Crystal	Symmetry	System	Functional	Remark	Result	measured
Ca₀.₉Sr₀.₁MoO₄	I4₁/a, tetragonal	random substitutional alloy	HSE06	-	calculated Eg (with SOC) 4.92 eV; calculated bowing constant of the band gap 0.07 eV	-
Zr₂Hf₂O	P4/mmm, tetragonal	-	r2SCAN	-	abs. cross section per particle volume (small sphere in water, 400–700 nm) 13 μm²/μm³; abs. cross section per particle volume (small sphere in water, 700–1350 nm) 4.9 μm²/μm³	-
YSc2GaO	P4/mmm	-	r2SCAN	-	abs. cross section per particle volume (small sphere in water, 400–700 nm) 18 μm²/μm³; abs. cross section per particle volume (small sphere in water, 700–1350 nm) 4.5 μm²/μm³	-
SnCu₂Te₃	Imm2, orthorhombic	-	r2SCAN+rVV10	-	G 23 GPa; E 61 GPa	-
Pt₃Y	P6₃/mmc, hexagonal	-	r2SCAN	-	reflectivity at 450 nm 60 %; reflectivity at 550 nm 52 %; reflectivity at 633 nm 49 %; reflectivity at 650 nm 47 %	-
Y3HfNi8	R3m	-	r2SCAN	-	average volume of yttrium atoms by Bader partitioning 14.2 Å3; average volume of hafnium atoms by Bader partitioning 14.8 Å3; average volume of nickel atoms by Bader partitioning 14.8 Å3	-
monoclinic CsHSO₄	-	-	r2SCAN	-	hull distance 0.0 meV/atom; cohesive energy Ec 4.15 eV/atom; density ρ 3.32 g/cc	density 3.352 g/cm³ (289 K)
AmFe₂BaO₅	P4/mmm, tetragonal	-	r2SCAN+U	-	density of states at the Fermi energy including spin-orbit interaction 0.10 per eV per atom	-
SnTi₂O₆	P-31m, trigonal	-	r2SCAN+U	-	G 119 GPa; E 303 GPa	-
MnYbGe	P-62m, hexagonal	-	r2SCAN	-	largest sphere-integrated spin magnetic moment 4.00 μB	-
InLaSrO₄	Pca2₁, orthorhombic	magnesium replacing indium	r2SCAN with HSE06 band edges	further charges may be stable	number of unpaired electrons per defect of charge 0 1; number of unpaired electrons per defect of charge -1 0.00	-
Mg4CrN4Se	I-4	Li on Mg's site	r2SCAN+rVV10	-	room-temperature linewidth of the acceptor emission band 0.44 eV	-
TiNbO4	C2/m	-	r2SCAN+U	-	Pugh's ductility index (B/G) 3.14; longitudinal wave velocity 7.39 km s⁻¹; shear sound velocity 3.50 km s⁻¹; Debye-averaged speed of sound 3.93 km s⁻¹; Debye characteristic temperature 496 K; minimum lattice thermal conductivity 1.4 W m-1 K-1	-
ε-FeO₂H	Pmn2₁, orthorhombic	-	HSE06	-	average altermagnetic spin splitting (HSE06) 0.100 eV	-
CuHgO	P2₁/m, monoclinic	fixed InCuO cell	HSE06	-	calculated bandgap energy 0.43 eV	-
Ag2FeF6	P42/mnm	-	r2SCAN+U	-	average volume of silver atoms by Bader partitioning 17.4 Å3; average volume of iron atoms by Bader partitioning 7.2 Å3; average volume of fluorine atoms by Bader partitioning 14.2 Å3	-